Calculated properties

| Formula | Symmetry | Theory | Remark | Result |
|---|---|---|---|---|
| tetragonal ZnNa2Br4 | I-42m, No. 121 | r2SCAN+rVV10 | - | volume of the unit cell 466.1 Å³; number of formula units Z 2 |
| orthorhombic Be2CuBS4 | Pnma, No. 62 | r2SCAN+rVV10 | - | cell volume V (Z = 4) 465.9 Å³; volume per atom 14.56 Å³ |
| tetragonal Ag4O3 | I41/amd, No. 141 | HSE06 | - | unit cell volume (28 atoms) 459.0 Å³ |
| Ba2ZrTiO6 | P4/mmm | PBEsol | - | unit cell volume 135.4 Å³; number of formula units Z 1 |
| hexagonal Mg2AsBr | P-6m2, No. 187 | PET-OMAD-S (machine-learned potential) | - | conventional cell volume 102.6 Å³; number of formula units Z 1; volume per atom 25.64 Å³ |
| trigonal Cr3MgK4O12 | P-3, No. 147 | r2SCAN | - | unit cell volume 658.4 Å³; number of formula units Z 2 |
| Hf4RuCo | I422 | r2SCAN | doubtful | volume of the unit cell (Z = 2) 225.0 Å³; volume per atom 18.75 Å³ |
| monoclinic Fe2Ca3O5 | C2, No. 5 | r2SCAN+U | - | unit-cell volume 492.8 Å³; number of atoms in the cell 40; volume per atom 12.32 Å³ |